Calculated properties

Calculations on trigonal ordered Mg$_{0.125}$Zn$_{0.875}$O [P3m1, #156] with hybrid DFT (HSE06) yield a density of 5.31 g/cm³ and a formation energy ΔE$_{cp}$ relative to the most competing phases of 9 meV/atom.

With r2SCAN+rVV10, we obtain for monoclinic C$_{10}$H$_{10}$BaO$_8$S$_2$ [C2/c, #15] an average partial charge on barium by Bader partitioning of 1.75 e, an average partial charge on hydrogen by Bader partitioning of 0.30 e, an average partial charge on carbon by Bader partitioning of -0.05 e, an average partial charge on oxygen by Bader partitioning of -1.38 e and an average partial charge on sulfur by Bader partitioning of 3.39 e.

Calculations on monoclinic CaPb$_2$SnSe$_4$ [P2/m, #10] with r2SCAN+rVV10 shifted to the HSE06 gap yield a calculated absorption edge offset above E$_g$ of 0.32 eV, a lowest photon energy with direct absorption coefficient α$_{dir}$ ≥ 10 μm⁻¹ of 1.59 eV, an absorption coefficient at 589 nm from direct transitions of 30 per μm and an ideal solar cell efficiency for a 0.5 μm thick absorber with direct absorption only of 9.2 %.

With MS0, we obtain for cubic Ca$_2$Sc$_6$O [Fm-3m, #225] a ΔE$_f$ of -0.40 eV atom⁻¹.

Calculations on Y2ZrSb3 [I4/mmm] with r2SCAN+rVV10 yield a ΔE$_f$ of -1.15 eV atom⁻¹.

With PET-OMat-S (machine-learned potential), we obtain for hexagonal Nb$_5$C$_2$N$_3$ [P-6m2, #187] a lowest optical-branch frequency at the BZ center (negative for an imaginary mode) of 98.26 cm⁻¹.

With DFT (PBE), we obtain for GdAs [Fm-3m] a lattice parameter a of 5.892 Å. In experiments on it, a = 5.854 Å.

Calculations on β-AlGaO$_3$/β-Ga$_{1.5}$Al$_{0.5}$O$_3$, coherently strained to (001)-oriented β-AlGaO$_3$ with a dielectric-dependent hybrid + spin-orbit coupling yield a conduction band offset of β-Ga1.5Al0.5O3 with respect to β-AlGaO3 of -0.532 eV, a calculated band gap of β-AlGaO$_3$ of 6.349 eV and a calculated band gap of β-Ga1.5Al0.5O3 of 5.659 eV.

With DFT (r2SCAN), we obtain for the (0001) surface of AlRhO3 [P63/mmc] (ending in half a plane of AlO over O) a filled surface-state level above E$_v$ of 0.30 eV and a directionally averaged tensile surface stress of 1.2 N/m.

With DFT (r2SCAN), we obtain for tetragonal CaPt$_3$P [P4/nmm, #129] a N(E$_F$) including spin-orbit coupling of 0.47 per eV per atom and a SOC-corrected cohesive energy of 5.11 eV atom⁻¹.

Calculations on rhombohedral Hf$_2$InN [R3m, #160] with DFT (r2SCAN) yield a lattice parameter a of 3.222 Å, a length of lattice vector c of 22.26 Å, a density of 12.09 g/cm³ and a mean nearest-neighbor separation of 2.447 Å.

Calculations on monoclinic RuPS [P2$_1$, #4] with DFT (r2SCAN) yield a calculated band-gap energy of 1.11 eV.

With rVV10, we obtain for ZnPSe2S [P-1] a ΔE$_f$ of -0.34 eV atom⁻¹.

Calculations on V$_{\mathrm{Se}}$ in tetragonal ordered CdTe$_{0.5}$Se$_{0.5}$ [P-4m2, #115] (under the most favorable growth conditions for the defect) with r2SCAN+rVV10 with HSE06 band edges (remark: further charges may be stable) yield an E$_{form}$ (E$_F$ at midgap) of 1.20 eV.

With r2SCAN with HSE06 band edges, we obtain for Se$_{\mathrm{P}}$ in cubic Mg$_3$Si$_6$P$_8$ [P4$_3$32, #212] (24e Wyckoff site, (x, y, z) = (0.11, 0.14, 0.38)) a PL FWHM (300 K, hole capture, initial charge -1) of 0.46 eV.

Calculations on orthorhombic CaZnHgF$_6$ [Imm2, #44] with SevenNet-l3i5 (machine-learned potential) yield a lowest optical-branch frequency at the BZ center (negative for an imaginary mode) of -77.14 cm⁻¹.